Q: What does HSE06 give for PdSi2 (space group Pnnm)?
A: The unit cell volume (6 atoms) is 93.77 Å³.

Q: What does r2SCAN give for La3AlGa3 (space group Imm2)?
A: The unit cell volume (Z = 2) is 373.5 Å³.

Task: estimate the r2SCAN result for GeAs2S2Te2 (space group I-4m2).
Answer: volume of the unit cell (14 atoms) 343.8 Å³

Task: estimate the rVV10 result for TiIrSe4 (space group P2/m).
Answer: unit cell volume 130.6 Å³ and number of formula units Z 1

Q: What does r²SCAN+U give for Fe4SiO5(PO4)F (space group Pmn21)?
A: The volume of the unit cell is 366.4 Å³ and the number of atoms in the cell is 32.

Q: What does PBEsol give for TiCo4Ga3 (space group Pmmm)?
A: The volume of the unit cell (Z = 1) is 94.64 Å³.

Task: estimate the PBE+U result for TiSiO4 (space group Cmmm).
Answer: cell volume (Z = 2) 114.2 Å³

Q: What does r²SCAN+U give for Pb2NiO4 (space group P4122)?
A: The volume of the unit cell (28 atoms) is 408.8 Å³ and the volume per atom is 14.60 Å³.

Q: What does r2SCAN give for Ti6Sn2Si (space group P-62m)?
A: The volume of the unit cell is 161.1 Å³ and the number of atoms in the cell is 9.

Q: What does HSE06 give for TlCaPb2SnV3O12 (space group P-1)?
A: The cell volume (Z = 2) is 683.2 Å³ and the volume per atom is 17.08 Å³.

Q: What does r²SCAN+rVV10 give for HgVO3 (space group P-1)?
A: The cell volume V (10 atoms) is 140.3 Å³.

Q: What does r2SCAN give for ZrCoAs (space group F-43m)?
A: The conventional cell volume (12 atoms) is 195.7 Å³.

Q: What does r2SCAN give for Zr5GaSn3 (space group P63/mcm)?
A: The unit cell volume (18 atoms) is 386.1 Å³.

Q: What does r²SCAN+rVV10 give for La4CuSe3 (space group P2/c)?
A: The unit cell volume (Z = 2) is 450.1 Å³ and the volume per atom is 28.13 Å³.

Task: estimate the WC result for HgBe2SeTe2 (space group I-4m2).
Answer: unit cell volume 283.8 Å³ and number of formula units Z 2

Q: What does r2SCAN give for Ir2PtBe (space group P4mm)?
A: The volume of the unit cell is 51.20 Å³ and the number of atoms in the cell is 4.

Task: estimate the AM05 result for CoAu3 (space group P4/mmm) (remark: not the ground state).
Answer: unit cell volume (Z = 1) 62.54 Å³

Task: estimate the r²SCAN+U result for Tl2ZnPu3O12 (space group P-1).
Answer: cell volume V 311.6 Å³, number of formula units Z 1 and volume per atom 17.31 Å³

Q: What does r2SCAN give for Ba3Bi2Se7 (space group I4/mmm)?
A: The volume of the unit cell is 800.6 Å³ and the number of formula units Z is 2.

Task: estimate the HSE06 result for TiIrRhAl (space group Imm2).
Answer: unit cell volume 111.9 Å³ and number of formula units Z 2

Task: estimate the PBE result for MgGeP2 (space group P3m1).
Answer: cell volume V 92.43 Å³, number of atoms in the cell 4 and volume per atom 23.11 Å³

Task: estimate the PET-OMat-S (machine-learned potential) result for NbZr2CN2 (space group P3m1).
Answer: cell volume V (6 atoms) 71.88 Å³ and volume per atom 11.98 Å³

Q: What does LDA give for IrPtCu2 (space group P4mm)?
A: The unit cell volume (Z = 1) is 50.79 Å³.

Task: estimate the SevenNet-l3i5 (machine-learned potential) result for Sr3Zn (space group P4/mmm).
Answer: unit cell volume (Z = 1) 173.4 Å³